K2HfH6 in #189, scandium substitutional on hafnium, in equilibrium with the competing phases the host would decompose into / r2SCAN with HSE06 band edges (remark: further charges may be stable) / formation energy with Fermi level at valence band top (charge +1): 0.20 eV / formation energy with Fermi level at valence band top (charge -1): 4.80 eV
Sr2Ni4Ga3Sn in #115, 119Sn Mössbauer parameters / DFT-r2SCAN / isomer shift against CaSnO3 or SnO2 (Sn): 1.79 mm/s / quadrupole splitting (Sn): 0.86 mm/s / field gradient Vzz (Sn): -10.4 ×10²¹ V/m² / field gradient's asymmetry (Sn): 0.00
SmPdZn in #189 / DFT-r2SCAN / reflectance (450 nm): 47 % / reflectance (550 nm): 54 % / reflectance (633 nm): 56 % / reflectance (650 nm): 58 %
rutile GeO2 in P42/mnm, neutral O vacancy, O-rich / DFT-r2SCAN / formation energy: 5.0 eV